When α-FeSO4 (Cmcm) is calculated with HSE06 hybrid DFT (remark: other calculations of this phase find no net moment), the net magnetic moment is 4.00 μB/formula unit.
When cadmium zinc selenide (CdZn7Se8) (F-43m) is calculated with r2SCAN meta-GGA, the net magnetic moment is 0.00 μB/formula unit.